Computed values

1. ZnIn2 (Fm-3m): r²SCAN mean atomic volume 23.3 Å³/atom
2. NaCo2As2 (I4/mmm): r²SCAN mean atomic volume 17.0 Å³/atom